DFT results

Formula & Symmetry & Theory & Result \\
\hline
K4Au7Ge2 & R-3m & DFT-r2SCAN & magnetic moment per atom 0.00 μB per atom \\
InAlPAs & Pmn2$_{1}$ & PBE0@PBE & calculated band gap 2.27 eV \\
RbAgO & I4/mmm & r²SCAN+rVV10 & magnetic moment per atom 0.00 μB per atom \\
Ca$_{2}$EuPd$_{4}$As$_{4}$ & Pmmm & DFT-r2SCAN & largest site-resolved magnetic moment 6.74 μB; μ$_{0M}$ 0.00 T; magnitude of the spin polarisation of the Fermi-level density of states 0.0 %; ferromagnetic stabilization energy relative to the lowest competing magnetic order -7 meV per magnetic atom \\